First-principles data

compound	symmetry	functional	result
Ho2Ni3Si5	Ibam	r2SCAN meta-GGA	electrons per atom (filled shells, Ho 5d) 2.5; band centre from the Fermi level (filled shells, Ho 5d) -3.42 eV; electrons per atom (filled shells, Ni 3d) 8.9; band centre from the Fermi level (filled shells, Ni 3d) -2.89 eV; electrons per atom (filled shells, Si 3p) 2.9; band centre from the Fermi level (filled shells, Si 3p) -4.37 eV
Cs2NaCrH6	P-3m1	r2SCAN meta-GGA	electrons per atom (filled shells, Cs 5p) 6.0; band centre from the valence band top (filled shells, Cs 5p) -7.91 eV; electrons per atom (filled shells, Cr 3d) 4.9; band centre from the valence band top (filled shells, Cr 3d) -0.65 eV; electrons per atom (filled shells, H 1s) 1.4; band centre from the valence band top (filled shells, H 1s) -1.51 eV
Gd5O4(SeO3)2Br3	C2/m	r2SCAN meta-GGA	electrons per atom (filled shells, Br 4p) 5.5; band centre from the valence band top (filled shells, Br 4p) -0.93 eV; electrons per atom (filled shells, O 2p) 4.8; band centre from the valence band top (filled shells, O 2p) -2.55 eV
BaCaGe	Pnma	r2SCAN meta-GGA	electrons per atom (filled shells, Ba 5p) 6.0; band centre from the valence band top (filled shells, Ba 5p) -13.82 eV; electrons per atom (filled shells, Ge 4s) 1.7; band centre from the valence band top (filled shells, Ge 4s) -7.10 eV; electrons per atom (filled shells, Ge 4p) 4.4; band centre from the valence band top (filled shells, Ge 4p) -0.85 eV
CsZnSnCl5	C2/c	r²SCAN+rVV10	electrons per atom (filled shells, Sn 5p) 1.3; electrons per atom (filled shells, Cl 3p) 5.6; band centre from the valence band top (filled shells, Cl 3p) -2.77 eV
Hf2Ni4GaAl	P-3m1	r2SCAN meta-GGA	electrons per atom (filled shells, Hf 5d) 3.0; band centre from the Fermi level (filled shells, Hf 5d) -2.55 eV; electrons per atom (filled shells, Ni 3d) 8.8; band centre from the Fermi level (filled shells, Ni 3d) -2.13 eV; electrons per atom (filled shells, Ga 4s) 1.2; band centre from the Fermi level (filled shells, Ga 4s) -7.28 eV
La2Pd3Al5	Ibam	r2SCAN meta-GGA	electrons per atom (filled shells, Al 3p) 2.1; band centre from the Fermi level (filled shells, Al 3p) -2.74 eV
Cs2PdSb2	Cmcm	r²SCAN+rVV10	electrons per atom (filled shells, Sb 5p) 3.8; band centre from the valence band top (filled shells, Sb 5p) -1.65 eV
RbUIrO6	Imma	r2SCAN meta-GGA	electrons per atom (filled shells, Rb 4p) 6.0; band centre from the valence band top (filled shells, Rb 4p) -10.37 eV; electrons per atom (filled shells, U 6d) 1.7; band centre from the valence band top (filled shells, U 6d) -4.13 eV; electrons per atom (filled shells, U 5f) 2.5; band centre from the valence band top (filled shells, U 5f) -2.69 eV
Ba2Pd6ZnGa	C2/m	r2SCAN meta-GGA	electrons per atom (filled shells, Ba 5p) 6.0; band centre from the Fermi level (filled shells, Ba 5p) -13.35 eV; electrons per atom (filled shells, Pd 4d) 9.5; band centre from the Fermi level (filled shells, Pd 4d) -2.59 eV; electrons per atom (filled shells, Zn 3d) 10; band centre from the Fermi level (filled shells, Zn 3d) -7.12 eV
Hf3Mn8Ga	P3m1	r2SCAN meta-GGA	electrons per atom (filled shells, Ga 4p) 2.8; band centre from the Fermi level (filled shells, Ga 4p) -3.17 eV
C15H12FN3O	P21	r²SCAN+rVV10	electrons per atom (filled shells, N 2p) 3.1; band centre from the valence band top (filled shells, N 2p) -4.35 eV; electrons per atom (filled shells, F 2p) 5.2; band centre from the valence band top (filled shells, F 2p) -6.17 eV
Sb2O5	Cmcm	r2SCAN meta-GGA	electrons per atom (filled shells, Sb 5s) 0.7; band centre from the valence band top (filled shells, Sb 5s) -8.84 eV; electrons per atom (filled shells, Sb 5p) 1.1; band centre from the valence band top (filled shells, Sb 5p) -5.24 eV; electrons per atom (filled shells, O 2p) 5.0; band centre from the valence band top (filled shells, O 2p) -3.08 eV
La6Ge2SiTe3	C2/m	r²SCAN+rVV10	electrons per atom (filled shells, La 5d) 2.0; electrons per atom (filled shells, La 4f) 0.1; band centre from the Fermi level (filled shells, La 4f) -1.17 eV; electrons per atom (filled shells, Ge 4s) 1.4; band centre from the Fermi level (filled shells, Ge 4s) -7.05 eV; electrons per atom (filled shells, Ge 4p) 3.2
YIrAl2	Cmcm	r2SCAN meta-GGA	electrons per atom (filled shells, Y 4d) 2.0; band centre from the Fermi level (filled shells, Y 4d) -2.53 eV; electrons per atom (filled shells, Ir 5d) 8.2; band centre from the Fermi level (filled shells, Ir 5d) -3.00 eV; electrons per atom (filled shells, Al 3p) 2.2; band centre from the Fermi level (filled shells, Al 3p) -3.09 eV
Zr2CoN	Cmcm	r2SCAN meta-GGA	electrons per atom (filled shells, Zr 4d) 2.8; band centre from the Fermi level (filled shells, Zr 4d) -2.95 eV; electrons per atom (filled shells, Co 3d) 7.9; band centre from the Fermi level (filled shells, Co 3d) -2.32 eV; electrons per atom (filled shells, N 2p) 4.1; band centre from the Fermi level (filled shells, N 2p) -5.06 eV
Li2SO4·H2O	P21	r2SCAN meta-GGA	electrons per atom (filled shells, H 1s) 0.4; band centre from the valence band top (filled shells, H 1s) -6.57 eV; electrons per atom (filled shells, S 3p) 1.2; band centre from the valence band top (filled shells, S 3p) -5.82 eV; electrons per atom (filled shells, O 2p) 5.0; band centre from the valence band top (filled shells, O 2p) -2.66 eV
InNpI4	C2/c	r²SCAN+rVV10	electrons per atom (filled shells, I 5p) 5.2; band centre from the valence band top (filled shells, I 5p) -2.65 eV
Cs2HgI4	P2_1/m	r²SCAN+rVV10	electrons per atom (filled shells, Cs 5p) 6.0; band centre from the valence band top (filled shells, Cs 5p) -7.56 eV; electrons per atom (filled shells, Hg 5d) 10; band centre from the valence band top (filled shells, Hg 5d) -6.15 eV; electrons per atom (filled shells, I 5p) 5.6; band centre from the valence band top (filled shells, I 5p) -1.23 eV
Sc4GeSe2S	P2/m	r2SCAN meta-GGA	electrons per atom (filled shells, Se 4p) 4.8; band centre from the Fermi level (filled shells, Se 4p) -4.81 eV; electrons per atom (filled shells, S 3p) 4.8; band centre from the Fermi level (filled shells, S 3p) -5.47 eV
Ga2HfF6	P-3m1	r²SCAN+rVV10	electrons per atom (filled shells, Ga 4s) 1.6; band centre from the valence band top (filled shells, Ga 4s) -3.00 eV; electrons per atom (filled shells, Ga 4p) 0.7; band centre from the valence band top (filled shells, Ga 4p) -4.08 eV; electrons per atom (filled shells, Hf 5d) 1.4; band centre from the valence band top (filled shells, Hf 5d) -6.85 eV
La6Ni2Au	Immm	r2SCAN meta-GGA	electrons per atom (filled shells, Au 5d) 9.5; band centre from the Fermi level (filled shells, Au 5d) -4.79 eV
Rb2K2ZnSb2	R-3m	r²SCAN+rVV10	electrons per atom (filled shells, Rb 4p) 6.0; band centre from the valence band top (filled shells, Rb 4p) -11.90 eV; electrons per atom (filled shells, K 3p) 6.0; band centre from the valence band top (filled shells, K 3p) -14.50 eV; electrons per atom (filled shells, Zn 3d) 10; band centre from the valence band top (filled shells, Zn 3d) -6.82 eV
CuAgSn4	C2/c	r2SCAN meta-GGA	electrons per atom (filled shells, Sn 5p) 2.5; band centre from the Fermi level (filled shells, Sn 5p) -3.29 eV
Rb2Pb2USe6	C2/m	r²SCAN+rVV10	electrons per atom (filled shells, Rb 4p) 6.0; band centre from the valence band top (filled shells, Rb 4p) -10.62 eV; electrons per atom (filled shells, Pb 6s) 1.9; band centre from the valence band top (filled shells, Pb 6s) -6.63 eV; electrons per atom (filled shells, Pb 6p) 1.6; electrons per atom (filled shells, U 6d) 2.9
C10H6Br2Cl4CuN2	C2/c	r²SCAN+rVV10	electrons per atom (filled shells, H 1s) 0.7; band centre from the valence band top (filled shells, H 1s) -6.21 eV; electrons per atom (filled shells, Br 4p) 5.0; band centre from the valence band top (filled shells, Br 4p) -2.34 eV; electrons per atom (filled shells, Cl 3p) 5.3; band centre from the valence band top (filled shells, Cl 3p) -2.22 eV
Ca3Mg12Rh4	P63/mmc	r2SCAN meta-GGA	electrons per atom (filled shells, Rh 4d) 9.0; band centre from the Fermi level (filled shells, Rh 4d) -2.04 eV
V(PO4)F	C2/c	r²SCAN+U	electrons per atom (filled shells, F 2p) 5.6; band centre from the valence band top (filled shells, F 2p) -4.50 eV
K3Tl2RhO6	C2/m	r2SCAN meta-GGA	electrons per atom (filled shells, Rh 4d) 7.2; band centre from the valence band top (filled shells, Rh 4d) -2.23 eV; electrons per atom (filled shells, O 2p) 5.0; band centre from the valence band top (filled shells, O 2p) -3.05 eV
Rb3PuO4(OH)2·H2O	P2_1/c	r²SCAN+U	electrons per atom (filled shells, Rb 4p) 6.0; band centre from the valence band top (filled shells, Rb 4p) -9.11 eV; electrons per atom (filled shells, Pu 6d) 1.7; band centre from the valence band top (filled shells, Pu 6d) -3.09 eV; electrons per atom (filled shells, Pu 5f) 4.8; band centre from the valence band top (filled shells, Pu 5f) -1.54 eV
Ni6Zn5Ge	Immm	r2SCAN meta-GGA	electrons per atom (filled shells, Ni 3d) 9.0; band centre from the Fermi level (filled shells, Ni 3d) -2.03 eV; electrons per atom (filled shells, Zn 3d) 10; band centre from the Fermi level (filled shells, Zn 3d) -7.63 eV; electrons per atom (filled shells, Ge 4s) 1.5; band centre from the Fermi level (filled shells, Ge 4s) -10.04 eV
Ho2ZrS5	Pnma	r2SCAN meta-GGA	electrons per atom (filled shells, Ho 5d) 1.8; electrons per atom (filled shells, Zr 4d) 2.6; electrons per atom (filled shells, S 3p) 4.7; band centre from the valence band top (filled shells, S 3p) -2.57 eV